Q: What does r²SCAN give for MgPd₂Ga₅ intermetallic (Immm, no. 71)?
A: The volume of the unit cell is 270.6 Å³ and the number of atoms in the cell is 16.

Task: estimate the PBE result for the scandium aluminum nitride ScAl₃N₄ (Pm3̄m, no. 221).
Answer: volume of the unit cell 74.91 Å³ and number of atoms in the cell 8

Q: What does PBEsol give for ilmenite-type magnesium metagermanate (R3̄, no. 148)?
A: The volume of the unit cell (hexagonal axes) is 293.3 Å³ and the number of atoms in the cell is 30.

Q: What does r²SCAN give for Zn₈S₅Te₃ (P3m1, no. 156)?
A: The volume of the unit cell is 365.0 Å³, the number of atoms in the cell is 16 and the volume per atom is 22.81 Å³.

Task: estimate the r²SCAN result for NdTb2Ni2 (C2/m).
Answer: volume of the unit cell (Z = 4) 464.6 Å³

Task: estimate the r2SCAN+rVV10 result for Hg₂Sb₃Cl (C2/c, no. 15).
Answer: volume of the unit cell 734.9 Å³ and number of formula units Z 4

Q: What does CHGNet 0.3.0 (machine-learned potential) give for BaHfAs₂O₈ (P3̄m1, no. 164)?
A: The volume of the unit cell is 205.1 Å³, the number of atoms in the cell is 12 and the volume per atom is 17.09 Å³.

Task: estimate the WC result for lithium gallium selenide (I4̄2d, no. 122).
Answer: volume of the unit cell (16 atoms) 373.9 Å³ and volume per atom 23.37 Å³